FeCo6Pt (space group C2/m) was studied in DFT-r2SCAN, where its Fermi-level density of states equals 0.81 per eV per atom.
MgVO₃ (space group R3c, #161) was studied in DFT-r2SCAN, where its magnetic moment per atom equals 0.20 μ_B/atom.
Ti₂IrPt₅ (space group Pbam, #55) was studied in DFT-r2SCAN, where its volume per atom equals 14.9 Å3/atom.
Within DFT-r2SCAN, Ag3Pd3Se8 (space group R-3m) is found to have a Fermi-level density of states of 0.64 per eV per atom.